Crystal	Symmetry	Case	Functional	Remark	Result
triclinic Cd(CH4N2S)2(SCN)2·2H2O	#2	vacancy on the hydrogen sublattice, 2i position, fractional coordinates 0.07, 0.38, 0.34	r2SCAN+rVV10 with HSE06 band edges	further charges may be stable	zero phonon line (electron capture at charge 0) 3.27 eV; relaxation energy (electron capture at charge 0) 1.36 eV; mean phonon energy (electron capture at charge 0) 97 meV; emission peak if radiative (electron capture at charge 0) 1.91 eV; emission width at 300 K (electron capture at charge 0) 0.88 eV
tetragonal Ag2MgSiTe4	#121	phosphorus-on-silicon substitution	r2SCAN+rVV10 with HSE06 band edges	-	zero phonon line (electron capture at charge +1) 0.93 eV; relaxation energy (electron capture at charge +1) 0.18 eV; mean phonon energy (electron capture at charge +1) 20 meV; lower bound on the Huang Rhys factor (electron capture at charge +1) 8.9; classical barrier to nonradiative capture (electron capture at charge +1) 0.79 eV; emission peak if radiative (electron capture at charge +1) 0.75 eV
Be2Ge2As3P	C2	O on As's site, site 4c at 0.25 0.24 0.22	r2SCAN with HSE06 band edges	-	zero phonon line (electron capture at charge 0) 0.73 eV; relaxation energy (electron capture at charge 0) 0.42 eV; mean phonon energy (electron capture at charge 0) 28 meV; lower bound on the Huang Rhys factor (electron capture at charge 0) 15.2; classical barrier to nonradiative capture (electron capture at charge 0) 0.06 eV
pyrope garnet Mg3Al2Si3O12	-	phosphorus-on-silicon substitution	r2SCAN with HSE06 band edges	-	zero phonon line (hole capture at charge 0) 5.78 eV; relaxation energy (hole capture at charge 0) 3.32 eV; mean phonon energy (hole capture at charge 0) 67 meV; lower bound on the Huang Rhys factor (hole capture at charge 0) 49.2; classical barrier to nonradiative capture (hole capture at charge 0) 0.46 eV; emission peak if radiative (hole capture at charge 0) 2.46 eV
chalcopyrite CuInSe2	I-42d	Se on In's site	r2SCAN with HSE06 band edges	-	zero phonon line (hole capture at charge 0) 0.40 eV; relaxation energy (hole capture at charge 0) 0.11 eV; mean phonon energy (hole capture at charge 0) 9 meV; lower bound on the Huang Rhys factor (hole capture at charge 0) 11.5; classical barrier to nonradiative capture (hole capture at charge 0) 0.19 eV; emission peak if radiative (hole capture at charge 0) 0.29 eV
1T-zirconium(IV) selenide	#164	manganese-on-zirconium substitution	r2SCAN+rVV10 with HSE06 band edges	-	zero phonon line (hole capture at charge -1) 0.50 eV; relaxation energy (hole capture at charge -1) 0.35 eV; mean phonon energy (hole capture at charge -1) 18 meV; lower bound on the Huang Rhys factor (hole capture at charge -1) 19.0; classical barrier to nonradiative capture (hole capture at charge -1) 0.02 eV
monoclinic Na2CaZrSi2O7F2	#14	lithium-on-calcium substitution	r2SCAN with HSE06 band edges	further charges may be stable	zero phonon line (electron capture at charge 0) 4.65 eV; relaxation energy (electron capture at charge 0) 1.66 eV; mean phonon energy (electron capture at charge 0) 77 meV; lower bound on the Huang Rhys factor (electron capture at charge 0) 21.5; classical barrier to nonradiative capture (electron capture at charge 0) 1.36 eV; emission peak if radiative (electron capture at charge 0) 3.00 eV
monoclinic Mg2ZnTe3	#9	iron-on-magnesium substitution, 4a position with (x, y, z) = (0, 0.08, 0)	r2SCAN+rVV10 with HSE06 band edges	further charges may be stable	zero phonon line (hole capture at charge -1) 2.16 eV; relaxation energy (hole capture at charge -1) 0.15 eV; emission peak if radiative (hole capture at charge -1) 2.01 eV; emission width at 300 K (hole capture at charge -1) 0.21 eV
dzharkenite (iron diselenide)	-	sulfur-on-selenium substitution	r2SCAN with HSE06 band edges	-	zero phonon line (hole capture at charge 0) 1.21 eV; relaxation energy (hole capture at charge 0) 0.10 eV; mean phonon energy (hole capture at charge 0) 26 meV; lower bound on the Huang Rhys factor (hole capture at charge 0) 3.9; classical barrier to nonradiative capture (hole capture at charge 0) 3.01 eV; emission peak if radiative (hole capture at charge 0) 1.11 eV
NaVO2F2	P21	F vacancy, site 2a at 0.36 0.5 0.24	r2SCAN with HSE06 band edges	further charges may be stable	zero phonon line (hole capture at charge 0) 2.51 eV; relaxation energy (hole capture at charge 0) 0.83 eV; mean phonon energy (hole capture at charge 0) 86 meV; classical barrier to nonradiative capture (hole capture at charge 0) 0.84 eV; emission peak if radiative (hole capture at charge 0) 1.67 eV; emission width at 300 K (hole capture at charge 0) 0.65 eV
brownmillerite C2A	-	lithium-on-calcium substitution	r2SCAN with HSE06 band edges	further charges may be stable	zero phonon line (electron capture at charge 0) 4.21 eV; relaxation energy (electron capture at charge 0) 1.17 eV; mean phonon energy (electron capture at charge 0) 68 meV; lower bound on the Huang Rhys factor (electron capture at charge 0) 17.2; classical barrier to nonradiative capture (electron capture at charge 0) 1.97 eV; emission peak if radiative (electron capture at charge 0) 3.04 eV
chalcopyrite AgGaS2	I-42d	S vacancy	DFT-HSE06	-	zero phonon line (hole capture at charge -1) 1.89 eV; relaxation energy (hole capture at charge -1) 0.34 eV; mean phonon energy (hole capture at charge -1) 28 meV; lower bound on the Huang Rhys factor (hole capture at charge -1) 12.1; classical barrier to nonradiative capture (hole capture at charge -1) 1.77 eV; emission peak if radiative (hole capture at charge -1) 1.55 eV
MgTa2Ir3Sb3	Cc	Ir vacancy, site 4a at 0.36 0.41 0.11	r2SCAN with HSE06 band edges	-	zero phonon line (hole capture at charge 0) 1.30 eV; relaxation energy (hole capture at charge 0) 0.11 eV; emission peak if radiative (hole capture at charge 0) 1.20 eV; emission width at 300 K (hole capture at charge 0) 0.17 eV
orthorhombic CaY2O4	#63	nitrogen-on-oxygen substitution, 4a position with (x, y, z) = (0, 0, 0)	r2SCAN with HSE06 band edges	-	zero phonon line (electron capture at charge 0) 2.67 eV
Ag2SiSe3	P21/c	Se on Si's site	r2SCAN with HSE06 band edges	further charges may be stable	zero phonon line (hole capture at charge -1) 0.99 eV; relaxation energy (hole capture at charge -1) 0.38 eV; mean phonon energy (hole capture at charge -1) 13 meV; lower bound on the Huang Rhys factor (hole capture at charge -1) 29.4; classical barrier to nonradiative capture (hole capture at charge -1) 0.25 eV; emission peak if radiative (hole capture at charge -1) 0.62 eV
α-tristrontium phosphate	#166	sulfur-on-oxygen substitution, Wyckoff 6c, x = 0, y = 0, z = 0.33	r2SCAN with HSE06 band edges	-	zero phonon line (electron capture at charge +2) 5.75 eV; relaxation energy (electron capture at charge +2) 3.04 eV; mean phonon energy (electron capture at charge +2) 64 meV; lower bound on the Huang Rhys factor (electron capture at charge +2) 47.3; classical barrier to nonradiative capture (electron capture at charge +2) 0.60 eV; emission peak if radiative (electron capture at charge +2) 2.71 eV
MgZn2Se3	Cc	interstitial Se	r2SCAN with HSE06 band edges	further charges may be stable	zero phonon line (electron capture at charge +1) 2.42 eV; relaxation energy (electron capture at charge +1) 0.29 eV; mean phonon energy (electron capture at charge +1) 28 meV; lower bound on the Huang Rhys factor (electron capture at charge +1) 10.5; classical barrier to nonradiative capture (electron capture at charge +1) 3.88 eV; emission peak if radiative (electron capture at charge +1) 2.12 eV
Na5Nd4Si4O16F	I-4	O vacancy, site 8g at 0.05 0.18 0.22	r2SCAN with HSE06 band edges	further charges may be stable	zero phonon line (hole capture at charge 0) 3.18 eV; relaxation energy (hole capture at charge 0) 1.37 eV; mean phonon energy (hole capture at charge 0) 65 meV; lower bound on the Huang Rhys factor (hole capture at charge 0) 21.1; classical barrier to nonradiative capture (hole capture at charge 0) 0.59 eV; emission peak if radiative (hole capture at charge 0) 1.80 eV
MgSn2O5	Cmcm	O vacancy, site 8f at 0 0.05 0.12	r2SCAN with HSE06 band edges	further charges may be stable	zero phonon line (hole capture at charge +1) 2.39 eV; relaxation energy (hole capture at charge +1) 1.37 eV; mean phonon energy (hole capture at charge +1) 46 meV; lower bound on the Huang Rhys factor (hole capture at charge +1) 30.1; classical barrier to nonradiative capture (hole capture at charge +1) 0.19 eV; emission peak if radiative (hole capture at charge +1) 1.01 eV
tetragonal ordered AgIn0.5Ga0.5S2	#82	vacancy on the sulfur sublattice	r2SCAN with HSE06 band edges	-	zero phonon line (hole capture at charge -1) 1.58 eV; relaxation energy (hole capture at charge -1) 0.18 eV; emission peak if radiative (hole capture at charge -1) 1.39 eV; emission width at 300 K (hole capture at charge -1) 0.25 eV
orthorhombic Nb2O2(SO4)3	#33	molybdenum-on-niobium substitution, 4a position with (x, y, z) = (0.06, 0.12, 0)	r2SCAN with HSE06 band edges	Its formation energy is below zero at every Fermi level, so either the crystal takes up this defect in bulk, or a competing phase that would limit it isn't listed	zero phonon line (electron capture at charge +1) 2.51 eV; relaxation energy (electron capture at charge +1) 1.07 eV; mean phonon energy (electron capture at charge +1) 103 meV; lower bound on the Huang Rhys factor (electron capture at charge +1) 10.3; classical barrier to nonradiative capture (electron capture at charge +1) 0.49 eV; emission peak if radiative (electron capture at charge +1) 1.45 eV
rhombohedral Ga7Se10	#155	bromine-on-selenium substitution, Wyckoff position 9d at (0.59, 0, 0)	r2SCAN+rVV10 with HSE06 band edges	further charges may be stable	zero phonon line (hole capture at charge -1) 1.82 eV; relaxation energy (hole capture at charge -1) 0.66 eV; mean phonon energy (hole capture at charge -1) 16 meV; lower bound on the Huang Rhys factor (hole capture at charge -1) 41.3; classical barrier to nonradiative capture (hole capture at charge -1) 0.51 eV; emission peak if radiative (hole capture at charge -1) 1.16 eV
alpha-Ga2O3	R-3c	Mg on Ga's site	DD-RSH-CAM	-	zero phonon line (electron capture at charge 0) 4.07 eV; relaxation energy (electron capture at charge 0) 1.64 eV; mean phonon energy (electron capture at charge 0) 53 meV; lower bound on the Huang Rhys factor (electron capture at charge 0) 30.6; classical barrier to nonradiative capture (electron capture at charge 0) 0.91 eV; emission peak if radiative (electron capture at charge 0) 2.43 eV
cubic ordered In0.75Al0.25Sb	#215	oxygen-on-antimony substitution	r2SCAN+rVV10 with HSE06 band edges	-	zero phonon line (hole capture at charge 0) 0.43 eV; relaxation energy (hole capture at charge 0) 0.15 eV; mean phonon energy (hole capture at charge 0) 16 meV; lower bound on the Huang Rhys factor (hole capture at charge 0) 9.6; classical barrier to nonradiative capture (hole capture at charge 0) 0.13 eV; emission peak if radiative (hole capture at charge 0) 0.28 eV